DFT results

LaCuW2O8 in P-1, at 300 K | r2SCAN | lattice thermal conductivity (a) 1.9 W/(m K) | lattice thermal conductivity (b) 1.8 W/(m K) | lattice thermal conductivity (c) 1.5 W/(m K)
Tl2GeO3 in Cmc21, at 300 K | r2SCAN+rVV10 | lattice thermal conductivity (c) 1.7 W/(m K)
NaCrSeS in R3m, No. 160, at 600 K | r2SCAN | lattice thermal conductivity (a) 4.0 W/(m K) | lattice thermal conductivity (b) 4.0 W/(m K) | lattice thermal conductivity (c) 1.2 W/(m K)
alpha-Dy₂S₃, at 300 K | r2SCAN | lattice thermal conductivity (a) 2.9 W/(m K) | lattice thermal conductivity (b) 4.5 W/(m K) | lattice thermal conductivity (c) 3.0 W/(m K)